Simulation summary

* La2Hf2O7 pyrochlore, Cl-on-O substitution, site 48f at 0.42 0.12 0.12, in the growth that favours it most: r2SCAN with HSE06 band edges energy of formation for net charge +1 with the electron chemical potential at the VBM -2.41 eV